{"formula": "L12 Pt₃Cr", "xc": "r2SCAN", "E_f [eV per atom]": -0.33}
{"formula": "SnAl₂Cl₈", "sg": "C2/c", "xc": "r2SCAN+rVV10", "E_f [eV per atom]": -1.67}
{"formula": "Sn₂SbTe₄", "sg": "Cmmm", "xc": "r2SCAN+rVV10", "E_f [eV per atom]": -0.18}
{"formula": "PdYGe₂", "sg": "R3̄m", "xc": "r2SCAN", "E_f [eV per atom]": -0.74}
{"formula": "Tl₃CuAs₂Se₂", "sg": "P4̄m2", "xc": "mBEEF", "remark": "doubtful: it includes the strain energy of another functional's geometry", "E_f [eV per atom]": -0.10}
{"formula": "Lu₄Te₃S₃", "sg": "Pm", "xc": "r2SCAN", "E_f [eV per atom]": -1.88}
{"formula": "Al₂KSbO₆", "sg": "P1", "xc": "r2SCAN", "E_f [eV per atom]": -2.54}
{"formula": "InNi₄Au", "sg": "P6̄m2", "xc": "r2SCAN", "remark": "doubtful: it includes the strain energy of another functional's geometry", "E_f [eV per atom]": 0.13}
{"formula": "Sc₅SiSe₅", "sg": "C2/m", "xc": "r2SCAN", "E_f [eV per atom]": -1.75}
{"formula": "GaAgCaTe₃", "sg": "Cm", "xc": "r2SCAN", "E_f [eV per atom]": -0.72}
{"formula": "UCu₂F₆", "sg": "P321", "xc": "SevenNet-0 (machine-learned potential)", "E_f [eV per atom]": -2.33}
{"formula": "YCdCsF₆", "sg": "P312", "xc": "PBEsol", "E_f [eV per atom]": -3.15}
{"formula": "In₄NP₂Sb", "sg": "P3m1", "case": "P3m1 order with 30% unlike pairs", "xc": "MACE-MPA-0 (machine-learned potential)", "E_f [eV per atom]": 0.03}
{"formula": "AgCu2Cl4", "sg": "P-42m", "xc": "r2SCAN", "E_f [eV per atom]": -0.64}
{"formula": "V₂SrO₅", "sg": "Pmmn", "xc": "r2SCAN", "E_f [eV per atom]": -2.92}
{"formula": "V₂CaO₆", "sg": "C222", "measured": "V2CaO6 (C2/m): formation enthalpy -2329.3 kJ/mol (single crystal, 298 K)", "xc": "r2SCAN", "E_f [eV per atom]": -2.78}